Calculations on La<sub>8</sub>Ir<sub>3</sub>Pt<sub>2</sub> (P-1) with r²SCAN yield an average QTAIM charge of La of 1.26 e, an average QTAIM charge of Ir of -2.01 e and an average QTAIM charge of Pt of -2.03 e.
Calculations on RbP<sub>11</sub> (P2<sub>1</sub>/m) with r2SCAN+rVV10 yield an average QTAIM charge of Rb of 0.81 e and an average QTAIM charge of P of -0.07 e.
With r²SCAN, we obtain for Cr<sub>3</sub>Fe<sub>3</sub>GeAs<sub>2</sub> (P-62m) an average QTAIM charge of Cr of 0.87 e, an average QTAIM charge of Fe of 0.13 e, an average QTAIM charge of Ge of -0.74 e and an average QTAIM charge of As of -1.14 e.
Calculations on Ti<sub>2</sub>Co<sub>3</sub>Zn (P4/mmm) with r²SCAN yield an average QTAIM charge of Ti of 1.36 e, an average QTAIM charge of Co of -0.91 e and an average QTAIM charge of Zn of 0.01 e.
With r²SCAN, we obtain for HfNiC (P-62m) an average QTAIM charge of Hf of 1.81 e, an average QTAIM charge of Ni of -0.17 e and an average QTAIM charge of C of -1.64 e.
Calculations on AgScSe<sub>2</sub> (P2<sub>1</sub>2<sub>1</sub>2<sub>1</sub>) with r²SCAN yield an average QTAIM charge of Ag of 0.36 e, an average QTAIM charge of Sc of 1.81 e and an average QTAIM charge of Se of -1.08 e.
Calculations on La<sub>4</sub>Ag<sub>3</sub>Ga (P4/mmm) with r²SCAN yield an average QTAIM charge of La of 1.28 e, an average QTAIM charge of Ag of -1.27 e and an average QTAIM charge of Ga of -1.33 e.
Calculations on RaCaOsO<sub>6</sub> (P312) with r²SCAN yield an average QTAIM charge of Ra of 1.75 e, an average QTAIM charge of Ca of 1.60 e, an average QTAIM charge of Os of 2.99 e and an average QTAIM charge of O of -1.06 e.
Calculations on Sr2Zn3O5 (Immm) with r²SCAN yield an average QTAIM charge of Sr of 1.59 e, an average QTAIM charge of Zn of 1.23 e and an average QTAIM charge of O of -1.38 e.
Calculations on Zr<sub>7</sub>As<sub>2</sub>P<sub>2</sub> (Imm2) with r²SCAN yield an average QTAIM charge of Zr of 1.08 e, an average QTAIM charge of As of -1.78 e and an average QTAIM charge of P of -2.01 e.
Calculations on Na<sub>3</sub>Bi<sub>3</sub>PaSe<sub>8</sub> (R-3m) with r2SCAN+rVV10 yield an average QTAIM charge of Na of 0.86 e, an average QTAIM charge of Bi of 1.20 e, an average QTAIM charge of Pa of 2.08 e and an average QTAIM charge of Se of -1.03 e.
Calculations on boron triiodide (BI<sub>3</sub>) (P6<sub>3</sub>/m) with r2SCAN+rVV10 yield an average QTAIM charge of B of 0.56 e and an average QTAIM charge of I of -0.19 e.